Simulation summary

compound  symmetry  theory  unit-cell volume (Z = 2) [Å³]
Cu3GeS4  Pmn21  PBEsol  281.6